According to PET-OMat-S (machine-learned potential), TiVGeSi3 [C2] has a unit-cell volume of 167.4 Å³ and a number of atoms in the cell of 12.
According to DFT-PBEsol, SrEu2Ag6Si6 [Fmmm, no. 69] has a unit cell volume (Z = 4) of 1136 Å³.
At the DFT-r2SCAN level, Sm5Ir2 [C2/c, no. 15] shows a cell volume of 775.0 Å³ and a number of formula units Z of 4.
According to N12, LaYCuZn [P4mm, no. 99] has a cell volume V of 92.18 Å³ and a number of atoms in the cell of 4.
According to EAM (force field), CoNi [Pm-3m, no. 221] has a volume of the unit cell (Z = 1) of 22.12 Å³ and a volume per atom of 11.06 Å³.
At the rev-vdW-DF2 level, 24R-SiC [R3m] shows a unit cell volume (hexagonal axes, Z = 24) of 501.2 Å³ and a volume per atom of 10.44 Å³.
According to DFT (LDA), Sc4COCl4 [P2/m, no. 10] has a volume of the unit cell (Z = 1) of 163.5 Å³.
According to DFT-HSE06, CuBiSF2 [Cmcm, no. 63] has a unit cell volume of 367.2 Å³ and a number of formula units Z of 4.
According to DFT-r2SCAN, Y2ScRh3 [Cmmm, no. 65] has a unit-cell volume (12 atoms) of 225.7 Å³.
At the revPBE+D3(BJ) level, MgZnO2 [R-3m, no. 166] shows a unit cell volume (hexagonal axes) of 114.7 Å³ and a number of formula units Z of 3.
At the r2SCAN+rVV10 level, ordered ZnSe0.8S0.2 [R3m, no. 160] shows a unit-cell volume (hexagonal axes) of 653.7 Å³ and a number of atoms in the cell of 30.
At the DFT-HSE06 level, Sc2SbS [R-3m] shows a volume of the unit cell (hexagonal axes, Z = 3) of 252.8 Å³.
According to DFT-PBEsol, Fe6InPb5 [Imm2] has a cell volume (24 atoms) of 449.3 Å³.
According to DFT-PBEsol, open-framework Si (Si24) [Cmcm, no. 63] has a unit cell volume of 517.6 Å³ and a number of atoms in the cell of 24.
At the r2SCAN+rVV10 level, Re3HSe4 [Cmcm] shows a volume of the conventional unit cell of 1304 Å³ and a number of atoms in the cell of 64.
According to DFT-r2SCAN, Mg2ZnP2 [P3m1, no. 156] has a unit cell volume of 91.45 Å³ and a number of atoms in the cell of 5.
At the rev-vdW-DF2 level, SnGeBi2Se5 [R3m, no. 160] shows a volume of the conventional unit cell (hexagonal axes, Z = 3) of 751.8 Å³.
At the vdW-DF2 level, Au2AgZn [P4mm] shows a unit cell volume (4 atoms) of 77.48 Å³.
At the DFT-r2SCAN level, TaZn [Pnma, no. 62] shows a volume of the conventional unit cell of 879.2 Å³ and a number of formula units Z of 28.
At the DFT-PBEsol level, SnGe2S2O4 [P1] shows a unit-cell volume of 158.1 Å³ and a number of formula units Z of 1.
According to DFT-r2SCAN, Ag2Au7 [P-31m, no. 162] has a cell volume V (9 atoms) of 157.1 Å³ and a volume per atom of 17.46 Å³.
According to r2SCAN+rVV10, C2H8N10 [P21/c, no. 14] has a unit cell volume (80 atoms) of 713.6 Å³.
At the optB88-vdW level, wurtzite GaN [P63mc] shows a unit cell volume (4 atoms) of 46.88 Å³.
According to PET-OMat-S (machine-learned potential), Ba4PbTe5 [I4/mmm, no. 139] has a volume of the conventional unit cell of 857.6 Å³ and a number of formula units Z of 2.